Simulation summary

Formula, Space group, Method, Remark, Result
ClGe₂La₃S₈, #15, r2SCAN meta-GGA, -, cell volume V (Z = 4) 1389 Å³
RuCoAl, I4mm, MACE-MPA-0 (machine-learned potential), -, cell volume V (Z = 2) 74.80 Å³
AlCu₃Ga₂Te₆, #157, rev-vdW-DF2, -, cell volume 344.3 Å³; number of formula units Z 1
cubic Ag₃O₄P, -, r2SCAN meta-GGA, -, volume of the conventional unit cell (Z = 2) 218.1 Å³; volume per atom 13.63 Å³
Cl₈KNa₂Pb₂, #2, r2SCAN meta-GGA, -, volume of the conventional unit cell 394.7 Å³; number of atoms in the cell 13; volume per atom 30.36 Å³
BaPdY₃, #221, DFT-LDA, -, cell volume V 163.5 Å³; number of formula units Z 1
TiCo3, I4/mmm, PET-OMat-S (machine-learned potential), -, volume of the unit cell 93.13 Å³; number of formula units Z 2; volume per atom 11.64 Å³
Ta2WMoCo8, P3m1, BEEF-vdW, doubtful, unit cell volume 150.2 Å³; number of atoms in the cell 12